Calculated properties

Within r2SCAN+rVV10, K2LiEuCl6 (space group Fm-3m) is found to have a unit-cell volume (Z = 4) of 1084 Å³.
orthorhombic ordered Al$_{0.5}$In$_{0.5}$N (space group Pmn2$_{1}$, #31) was studied in SCAN+rVV10, where its unit cell volume equals 101.0 Å³ and its number of atoms in the cell equals 8.
monoclinic Ba$_{2}$GeO$_{2}$Te$_{2}$ (space group P2$_{1}$/m, #11) was studied in r²SCAN, where its cell volume (14 atoms) equals 372.5 Å³.
orthorhombic LuCoGa (space group Pnma, #62) was studied in r²SCAN, where its unit cell volume equals 204.7 Å³ and its number of formula units Z equals 4.
monoclinic CsKCd$_{2}$As$_{2}$ (space group C2/m, #12) was studied in r²SCAN, where its conventional cell volume equals 389.5 Å³, its number of formula units Z equals 2 and its volume per atom equals 32.46 Å³.
Within PBE+U, CaFe2O4 (space group Pnma) is found to have a unit cell volume of 306.6 Å³ and a number of atoms in the cell of 28.
Within PET-OMat-S (machine-learned potential), tetragonal MoSn$_{5}$ (space group I4/mcm, #140) is found to have a unit-cell volume of 586.4 Å³ and a number of atoms in the cell of 24.
Be3CoSe4 (space group I-42m) was studied in r²SCAN, where its conventional cell volume equals 292.6 Å³, its number of atoms in the cell equals 16 and its volume per atom equals 18.29 Å³.
Within PBE, NiAs-type MoN (space group P63/mmc) is found to have a unit cell volume of 40.16 Å³ and a number of formula units Z of 2.
Within r2SCAN+rVV10, tetragonal KTl$_{8}$YTe$_{6}$ (space group I4/m, #87) is found to have a unit cell volume (32 atoms) of 1048 Å³.
Within PBEsol, KCdSbBr6 (space group P312) is found to have a conventional cell volume of 316.7 Å³ and a number of atoms in the cell of 9.
monoclinic Hg$_{4}$GeS$_{6}$ (space group Cc, #9) was studied in HSE06, where its unit cell volume (44 atoms) equals 1078 Å³ and its volume per atom equals 24.51 Å³.